Computed values

formula & symmetry & system & method & remark & result \\
\hline
PtS2 & R-3m & - & r²SCAN+rVV10 & - & bulk modulus divided by modulus of rigidity 1.83; longitudinal sound velocity 3.40 km s⁻¹; sound velocity v$_{T}$ (shear mode) 1.91 km s⁻¹; mean sound velocity v$_{m}$ 2.13 km s⁻¹; Θ$_{D}$ 234 K; glass limit of κ$_{lat}$ 0.55 W m-1 K-1 \\
Sn$_{3}$SeS$_{3}$ & P2$_{1}$/m & hole transport & HSE06 with spin–orbit coupling & - & Seebeck coefficient (1e+18 cm⁻³ doping, 900 K) 26 uV/K; Seebeck coefficient (1e+19 cm⁻³ doping, 900 K) 78 uV/K; Seebeck coefficient (1e+20 cm⁻³ doping, 900 K) 136 uV/K; Seebeck coefficient (1e+21 cm⁻³ doping, 900 K) 31 uV/K \\
LaZrTa3O11 & C2 & (001) surface & r²SCAN+rVV10 & from the mean of two faces 0.9 eV apart & surface semilocal EA 4.01 eV; surface IE (semilocal DFT) 7.88 eV \\
Y$_{6}$Ir$_{2}$Ga & Immm & - & DFT (r2SCAN) & - & E$_{form}$ -0.66 eV per atom \\
2H-YCuO$_{2}$ & P6$_{3}$/mmc & uniaxial strain ε = -1.6% along [0001] & DFT (r2SCAN) & - & softest optical mode frequency at q = 0 (negative if unstable) 31.62 1/cm; mean clamped-ion dielectric constant 4.664; polarization-averaged long-wavelength refractive index 2.160; refractive index difference n$_{e}$ − n$_{o}$ -0.169 \\
SrCmAtO$_{6}$ & P$\bar{3}$1c & - & DFT (r2SCAN) & - & VB1–VB2 splitting in the spin channel of the VBM 0.00 eV \\
La$_{2}$MgAl & P4/mmm & - & DFT (r2SCAN) & - & lightness (L*) 82; a* (CIELAB colour) 0.00; CIELAB b* (+ yellow, − blue) 2; C* value in CIELAB color space 2 \\
Ti7NbN8 & Fm-3m & - & DFT (r2SCAN) & - & 300 K resistivity of 8-nm-wide square nanowires from r2SCAN, corrected for spin-orbit interaction where applicable 30.5 micro-ohm cm; Drude relaxation time at 300 K (r2SCAN, with any spin-orbit correction) 3.9 fs; electrical resistivity due to phonon scattering at 77 K in the Ziman approximation, using r2SCAN with any correction for spin-orbit interaction 2.62 micro-ohm cm; bare plasma frequency from the r2SCAN functional, after any correction for spin-orbit effects 6.99 eV; temperature coefficient of resistivity (TCR) due to electron-phonon scattering at 300 K 0.410 % per K; r2SCAN electrical resistivity anisotropy ratio (max/min, including any SOC correction) 1.00 \\
Cu4UO5 & I4/m & - & DFT (r2SCAN) & doubtful & hole effective mass (harmonic mean over directions) 2.224 m0 \\
β-NaFeO2-type magnesium silicon nitride & - & Yb$_\text{Mg}$ center & r²SCAN with HSE06 band edges & - & trap level E$_{t}$ − E$_{v}$ (+/0) 2.60 eV; trap depth E$_{c}$ − E$_{t}$ (+/0) 2.93 eV \\
stannite Cu2CdSnSe4 & I-42m & Mg on Cu's site & r²SCAN with HSE06 band edges & further charges may be stable & trap level E$_{t}$ − E$_{v}$ (+/0) 0.60 eV; trap depth E$_{c}$ − E$_{t}$ (+/0) 0.00 eV \\
AlSnSe2 & I4/mcm & electrons & HSE06 with spin–orbit coupling & - & Seebeck coefficient (1e+18 cm⁻³ doping, 600 K) -4 uV/K; Seebeck coefficient (1e+19 cm⁻³ doping, 600 K) -4 uV/K; Seebeck coefficient (1e+20 cm⁻³ doping, 600 K) -3 uV/K; Seebeck coefficient (1e+21 cm⁻³ doping, 600 K) -1 uV/K \\
MgNb$_{2}$Ir$_{3}$ & P4/mmm & - & PET-OMat-S (machine-learned potential) & - & softest optical mode frequency at q = 0 (negative if unstable) 68.99 1/cm \\
cubic MgPd(100)/tetragonal Ba$_{3}$SiO$_{5}$(001) interface & - & - & r²SCAN+rVV10 & this method failed a lab check: work of separation & work of separation 1.01 J/m² \\
CaGaSn4 & Immm & - & PET-OMat-S (machine-learned potential) & - & cell volume per atom 27.2 Å^3/atom \\
A15 Ta$_{3}$Au & - & +1% (001) biaxial strain, out-of-plane dimension fixed & EAM (force field) & - & softest optical mode frequency at q = 0 (negative if unstable) 64.99 1/cm \\